N12 run on Sc₃Ag₃VTe₈ in R3̄m, no. 166 (remark: another spin order may be lower) finished: net moment per formula unit = 1.57 μB
r2SCAN+rVV10 run on ScRhSe in F4̄3m, no. 216 finished: net moment per formula unit = 0.00 μB
HSE06 run on LaGaTe2 in P21/m finished: net moment per formula unit = 0.00 μB
PBEsol run on Cr₅Te₄ in I4/m, no. 87 finished: net moment per formula unit = 0.11 μB